Simulation summary

[r²SCAN] FrMgGaF₆ (Imma): volume per atom = 15.1 Å³/atom
[r2SCAN+rVV10] P-3m1 MgCl2(0001) on P63/m Ba4Ta2O9(0001): ideal work of separation = 0.167 J/m2, shortest distance across the interface = 3.38 angstrom, interfacial dipole shift = 0.133 eV